DFT results

Ca5Ta4O15 (P-3c1, trigonal) / r²SCAN / 1D u_rms(Ca) at 298 K 0.088 Å / 1D u_rms(Ta) at 298 K 0.054 Å / 1D u_rms(O) at 298 K 0.084 Å
fluorite-type AuIn2 / r²SCAN / 1D u_rms(Au) at 298 K 0.113 Å / 1D u_rms(In) at 298 K 0.111 Å
Nd3CuGeS7 (P6_3, hexagonal) / r²SCAN / 1D u_rms(Nd) at 298 K 0.085 Å / 1D u_rms(Cu) at 298 K 0.108 Å / 1D u_rms(Ge) at 298 K 0.083 Å / 1D u_rms(S) at 298 K 0.089 Å
cubic CsMnF3 / r2SCAN+U / 1D u_rms(Cs) at 298 K 0.101 Å / 1D u_rms(Mn) at 298 K 0.084 Å / 1D u_rms(F) at 298 K 0.111 Å
MgCdTe2 (Pm, monoclinic) / r2SCAN+rVV10 / 1D u_rms(Mg) at 298 K 0.153 Å / 1D u_rms(Cd) at 298 K 0.163 Å / 1D u_rms(Te) at 298 K 0.146 Å
Cu3MoS4 (P-43m, cubic) / r²SCAN / 1D u_rms(Cu) at 298 K 0.130 Å / 1D u_rms(Mo) at 298 K 0.090 Å / 1D u_rms(S) at 298 K 0.107 Å
BiGa2S4 (P4/nnc, tetragonal) / r²SCAN / 1D u_rms(Bi) at 298 K 0.112 Å / 1D u_rms(Ga) at 298 K 0.110 Å / 1D u_rms(S) at 298 K 0.111 Å
RbEu(SO4)2 (C2/c, monoclinic) / r²SCAN / 1D u_rms(Rb) at 298 K 0.147 Å / 1D u_rms(Eu) at 298 K 0.103 Å / 1D u_rms(S) at 298 K 0.100 Å / 1D u_rms(O) at 298 K 0.122 Å